compound; symmetry; method; result
KNaYF5; C2/c; DFT (r2SCAN); "zz component of the K electric-field-gradient tensor in its principal axis system 2.75 ×10²¹ V/m²; (V_xx − V_yy)/V_zz at the K site 0.62; magnitude of e²qQ/h at the K site 4.01 MHz; highest-frequency K NQR line 2.13 MHz; zz component of the Na electric-field-gradient tensor in its principal axis system 0.96 ×10²¹ V/m²; (V_xx − V_yy)/V_zz at the Na site 0.58"
Pd6MgCa5; Immm; DFT (r2SCAN); "zz component of the Mg electric-field-gradient tensor in its principal axis system -0.26 ×10²¹ V/m²; (V_xx − V_yy)/V_zz at the Mg site 0.41; magnitude of e²qQ/h at the Mg site 1.25 MHz; highest-frequency Mg NQR line 0.364 MHz"
PdZnCs2F6; Fm-3m; DFT (r2SCAN); "zz component of the Cs electric-field-gradient tensor in its principal axis system -0.026 ×10²¹ V/m²; (V_xx − V_yy)/V_zz at the Cs site 0.00; magnitude of e²qQ/h at the Cs site 0.0022 MHz; highest-frequency Cs NQR line 0.0005 MHz; zz component of the Zn electric-field-gradient tensor in its principal axis system 0.128 ×10²¹ V/m²; (V_xx − V_yy)/V_zz at the Zn site 0.00"
NiFeCrO4; P4122; r²SCAN+U; "zz component of the Ni electric-field-gradient tensor in its principal axis system 0.68 ×10²¹ V/m²; (V_xx − V_yy)/V_zz at the Ni site 0.37; magnitude of e²qQ/h at the Ni site 2.66 MHz; highest-frequency Ni NQR line 1.36 MHz; zz component of the Fe electric-field-gradient tensor in its principal axis system -2.29 ×10²¹ V/m²; (V_xx − V_yy)/V_zz at the Fe site 0.91"
Bi3Ba2Sb2; C2/m; r²SCAN+rVV10; "zz component of the Ba electric-field-gradient tensor in its principal axis system -4.72 ×10²¹ V/m²; (V_xx − V_yy)/V_zz at the Ba site 0.51; magnitude of e²qQ/h at the Ba site 26.9 MHz; highest-frequency Ba NQR line 14.0 MHz; zz component of the Sb electric-field-gradient tensor in its principal axis system -25.1 ×10²¹ V/m²; (V_xx − V_yy)/V_zz at the Sb site 0.87"
YZrCu; P4/nmm; DFT (r2SCAN); "zz component of the Y electric-field-gradient tensor in its principal axis system 1.31 ×10²¹ V/m²; (V_xx − V_yy)/V_zz at the Y site 0.00; zz component of the Zr electric-field-gradient tensor in its principal axis system 2.35 ×10²¹ V/m²; (V_xx − V_yy)/V_zz at the Zr site 0.00; magnitude of e²qQ/h at the Zr site 9.98 MHz; highest-frequency Zr NQR line 2.99 MHz"
La4AsP2; Cmcm; r²SCAN+rVV10; "zz component of the As electric-field-gradient tensor in its principal axis system 7.11 ×10²¹ V/m²; (V_xx − V_yy)/V_zz at the As site 0.60; magnitude of e²qQ/h at the As site 53.4 MHz; highest-frequency As NQR line 28.3 MHz; zz component of the P electric-field-gradient tensor in its principal axis system 0.47 ×10²¹ V/m²; (V_xx − V_yy)/V_zz at the P site 0.49"
spinel ZnIn2O4; Fd-3m; DFT (r2SCAN); "zz component of the Zn electric-field-gradient tensor in its principal axis system 0.00 ×10²¹ V/m²; zz component of the In electric-field-gradient tensor in its principal axis system -1.07 ×10²¹ V/m²; (V_xx − V_yy)/V_zz at the In site 0.00; magnitude of e²qQ/h at the In site 19.9 MHz; highest-frequency In NQR line 3.32 MHz; zz component of the O electric-field-gradient tensor in its principal axis system 3.53 ×10²¹ V/m²"
Y2Pt6B; R-3m; DFT (r2SCAN); "zz component of the Y electric-field-gradient tensor in its principal axis system 0.43 ×10²¹ V/m²; (V_xx − V_yy)/V_zz at the Y site 0.00; zz component of the B electric-field-gradient tensor in its principal axis system -0.32 ×10²¹ V/m²; (V_xx − V_yy)/V_zz at the B site 0.00; magnitude of e²qQ/h at the B site 0.310 MHz; highest-frequency B NQR line 0.155 MHz"
CeLi2PN; I4/mcm; DFT (r2SCAN); "zz component of the Li electric-field-gradient tensor in its principal axis system -0.199 ×10²¹ V/m²; (V_xx − V_yy)/V_zz at the Li site 0.14; magnitude of e²qQ/h at the Li site 0.193 MHz; highest-frequency Li NQR line 0.097 MHz; zz component of the P electric-field-gradient tensor in its principal axis system -0.24 ×10²¹ V/m²; (V_xx − V_yy)/V_zz at the P site 0.00"
FeNiCu; P4/nmm; DFT (r2SCAN); "zz component of the Cu electric-field-gradient tensor in its principal axis system -0.21 ×10²¹ V/m²; (V_xx − V_yy)/V_zz at the Cu site 0.00; magnitude of e²qQ/h at the Cu site 1.11 MHz; highest-frequency Cu NQR line 0.556 MHz"
POCl2F; P2_1/c; r²SCAN+rVV10; "zz component of the P electric-field-gradient tensor in its principal axis system -6.95 ×10²¹ V/m²; (V_xx − V_yy)/V_zz at the P site 0.22; zz component of the O electric-field-gradient tensor in its principal axis system 7.19 ×10²¹ V/m²; (V_xx − V_yy)/V_zz at the O site 0.10; magnitude of e²qQ/h at the O site 4.45 MHz; highest-frequency O NQR line 1.33 MHz"